crystal & symmetry & method & result \\
\hline
α-Na$_{2}$PtO$_{3}$ & - & r²SCAN & volume of the unit cell 536.6 Å³; number of atoms in the cell 48 \\
CsBrF & #139 & PET-OMAD-S (machine-learned potential) & unit cell volume (Z = 4) 357.7 Å³ \\
TiVO4 & Cmmm & MACE-MPA-0 (machine-learned potential) & conventional cell volume 127.0 Å³; number of formula units Z 2 \\
ScBN$_{2}$ & #59 & SevenNet-l3i5 (machine-learned potential) & volume of the unit cell (Z = 2) 79.30 Å³ \\